When Cd$_{2}$Cs$_{2}$O$_{3}$ (space group P2$_{1}$/m, No. 11) is calculated with r²SCANh, the volume per atom is 21.9 Å^3/atom.

When Sc$_{4}$CO$_{2}$N (space group I4/mmm, No. 139) is calculated with r2SCAN, the volume per atom is 11.5 Å^3/atom.

We ran r2SCAN on Au$_{7}$Mg$_{12}$Ca$_{2}$ (space group P$\bar{6}$, No. 174) and found that its volume per atom is 21.0 Å^3/atom.

We ran r2SCAN on Ru$_{2}$Nb (space group P6$_{3}$/mmc, No. 194) and found that its volume per atom is 15.4 Å^3/atom.